DFT results

Compound, Symmetry, Functional, Remark, Highest-frequency Γ mode without LO–TO splitting [1/cm]
NbNi4, I4/m, DFT-HSE06, without LO-TO splitting, 240